First-principles data

Crystal  Space group  Case  Theory  Remark  Result
CrAlCu2O4  P-3m1, trigonal  -  r²SCAN+U  -  rms displacement at 298 K (O, c) 0.060 Å; rms displacement at 298 K (O, perpendicular to c) 0.068 Å
α-molybdenum disilicide  I4/mmm, tetragonal  electrons in the conduction band  HSE06 with spin–orbit coupling  -  Seebeck coefficient at 600 K (doping 1e+18 per cm³) 4 μV/K; Seebeck coefficient at 600 K (doping 1e+19 per cm³) 4 μV/K; Seebeck coefficient at 600 K (doping 1e+20 per cm³) 4 μV/K; Seebeck coefficient at 600 K (doping 1e+21 per cm³) -3 μV/K
Cu3Pd2Ti2  C2/m, monoclinic  -  r²SCAN  -  interband ε2 (0.5 eV) 40; interband ε2 (0.75 eV) 30; interband ε2 (1 eV) 26; interband ε2 (1.25 eV) 25; interband ε2 (1.5 eV) 24; interband ε2 (2 eV) 21
AlPt6V  P4/mmm, tetragonal  -  r²SCAN with spin–orbit coupling  -  magnetic anisotropy energy 1.2 meV per magnetic atom
ZrCu2Se2S  C2/m, monoclinic  -  r²SCAN  -  field gradient Vzz (Zr) -3.95 ×10²¹ V/m²; field gradient's asymmetry (Zr) 0.98; quadrupole coupling size (Zr) 16.8 MHz; highest NQR line (Zr) 4.46 MHz; field gradient Vzz (S) 4.86 ×10²¹ V/m²; field gradient's asymmetry (S) 0.64
FeMn3Nb4  Pmmm, orthorhombic  (010) plane strained biaxially by +1.6%  r²SCAN  -  magnetic moment 0.14 μB per atom
SrPd4Al8  I4/mmm  -  r²SCAN  -  bulk modulus 119 GPa
MnBa2Si2O7  P-421m, tetragonal  at a temperature of 600 K  r²SCAN+U  -  lattice thermal conductivity (a) 1.6 W/(m K); lattice thermal conductivity (b) 1.6 W/(m K); lattice thermal conductivity (c) 1.2 W/(m K)
Sr3Cr2TiO9  C2  -  r²SCAN+U  -  rms displacement along one axis at 0 K (Sr) 0.039 Å; rms displacement along one axis at 0 K (Cr) 0.035 Å; rms displacement along one axis at 0 K (Ti) 0.038 Å; rms displacement along one axis at 0 K (O) 0.057 Å
KTlCdBr4  P21/m  -  r²SCAN+rVV10  -  field gradient Vzz (K) 0.83 ×10²¹ V/m²; field gradient's asymmetry (K) 0.95; quadrupole coupling size (K) 1.22 MHz; highest NQR line (K) 0.693 MHz; field gradient Vzz (Tl) -4.56 ×10²¹ V/m²; field gradient's asymmetry (Tl) 0.89
SrV4O9  P4/n  -  r²SCAN+U  -  mean linear thermal expansion (100 K) 6.7 ppm/K; mean linear thermal expansion (200 K) 11.1 ppm/K; mean linear thermal expansion (300 K) 12.8 ppm/K; mean linear thermal expansion (400 K) 13.5 ppm/K; mean linear thermal expansion (500 K) 13.9 ppm/K
TiO2(100) (P42/mnm)/orthorhombic Bi2MoO6(110)  -  -  r²SCAN+rVV10  -  work of separation 0.69 J/m²; shortest distance across 1.79 Å; interface dipole 1.18 eV
AgCuY2Sr2SeSTe4  Cm, monoclinic  2:2 superlattice  PBEsol  -  volume 26.5 Å³ per atom
Zn4Cd3SSe6  Cm, monoclinic  -  PET-OMat-S (machine-learned potential)  -  shear modulus (Hill average) 21.79 GPa; Young's modulus (Hill average) 57.21 GPa; Poisson's ratio (Hill average) 0.313; longitudinal speed of sound in a polycrystal 3.954 km/s; transverse speed of sound in a polycrystal 2.063 km/s; elastic Debye temperature 233.2 K
Au2SrBa4O8  I4/mmm, tetragonal  -  r²SCAN  -  volume 17.1 Å³ per atom
Ni5Si3  I4cm  -  r²SCAN  -  bulk modulus 179 GPa
YGa6As7  R3m  -  HSE06  -  density 5.053 g/cm³; mean distance to the nearest neighbour 2.482 Å; lattice constant a 4.058 Å; lattice constant c 71.32 Å; mean distance from the Y site to its 4 nearest neighbours 2.732 Å
Sn2Ba4O  P21/m, monoclinic  free holes  r²SCAN with spin–orbit coupling  The undoped crystal's own electrons and holes change the coefficient by 10 μV/K or more up to 10²⁰ per cm³ at 300 K, up to 10²⁰ at 600 K and up to 10²⁰ at 900 K, and the second set's often at heavier doping and lower temperature too. Those values, of which some even have their sign reversed, hang on the overlap, and on giving electrons and holes the same relaxation time. r2SCAN can close a real gap. HSE06 gives these bands no gap  Seebeck coefficient at 300 K (doping 1e+18 per cm³) -17 μV/K; Seebeck coefficient at 300 K (doping 1e+19 per cm³) -8 μV/K; Seebeck coefficient at 300 K (doping 1e+20 per cm³) 50 μV/K; Seebeck coefficient at 300 K (doping 1e+21 per cm³) 10 μV/K
SrHOBr  C2/m, monoclinic  (010) facet, 8.5 Å thick film  r²SCAN+D3(BJ)  -  surface electron affinity 1.39 eV
CaZn(CO3)2  R-3  La on Ca's site  r²SCAN with HSE06 band edges  -  zero phonon line (hole capture at charge -1) 4.90 eV; relaxation energy (hole capture at charge -1) 1.73 eV; mean phonon energy (hole capture at charge -1) 92 meV; classical barrier to nonradiative capture (hole capture at charge -1) 1.46 eV; emission peak if radiative (hole capture at charge -1) 3.18 eV; emission width at 300 K (hole capture at charge -1) 0.97 eV
GaInMgTe4  I-4, tetragonal  electrons in the conduction band  HSE06 with spin–orbit coupling  -  Seebeck coefficient at 300 K (doping 1e+18 per cm³) -459 μV/K; Seebeck coefficient at 300 K (doping 1e+19 per cm³) -269 μV/K; Seebeck coefficient at 300 K (doping 1e+20 per cm³) -125 μV/K; Seebeck coefficient at 300 K (doping 1e+21 per cm³) -51 μV/K
As2Se3  Pnma  N on Se's site, site 4c at 0.21 0.25 0.31  r²SCAN+rVV10 with HSE06 band edges  further charges may be stable; The perfect crystal gains by a distortion that a defect or a carrier set off in another calculation, so it is probably unstable at 0 K, and these numbers are for the undistorted form  transition level above valence band (+1/-1) 0.08 eV; transition level below conduction band (+1/-1) 1.20 eV
RhEuSr3O6  R-3c, rhombohedral  at a temperature of 600 K  r²SCAN  -  lattice thermal conductivity within one 100 nm grain (a) 1.7 W/(m K); lattice thermal conductivity within one 100 nm grain (b) 1.7 W/(m K); lattice thermal conductivity within one 100 nm grain (c) 2.6 W/(m K)
AgKSe  P4/nmm, tetragonal  -  r²SCAN with spin–orbit coupling  The undoped crystal's own electrons and holes change the coefficient by 10 μV/K or more up to 10¹⁸ per cm³ at 900 K, and the second set's often at heavier doping and lower temperature too. Those values hang on the gap, and on giving electrons and holes the same relaxation time. r2SCAN usually makes a gap too narrow. HSE06 gives these bands a gap of 1.34 eV  undoped Seebeck coefficient (600 K) -501 μV/K; undoped Seebeck coefficient (900 K) -337 μV/K